Computed values

crystal, space group, theory, result
Ba3Mg3Sn8, Immm, DFT-r2SCAN, Bader partial charge averaged over Ba sites 1.27 e; Bader partial charge averaged over Mg sites 1.22 e; Bader partial charge averaged over Sn sites -0.93 e
Cu7GaSi2, I4/mmm, DFT-r2SCAN, Bader partial charge averaged over Cu sites -0.06 e; Bader partial charge averaged over Ga sites 0.19 e; Bader partial charge averaged over Si sites 0.11 e
La4BiNTe, Cmcm, r2SCAN+rVV10, Bader partial charge averaged over La sites 1.26 e; Bader partial charge averaged over Bi sites -1.76 e; Bader partial charge averaged over N sites -1.74 e; Bader partial charge averaged over Te sites -1.55 e
AgIrS2, P2/c, DFT-r2SCAN, Bader partial charge averaged over Ag sites 0.35 e; Bader partial charge averaged over Ir sites 0.61 e; Bader partial charge averaged over S sites -0.48 e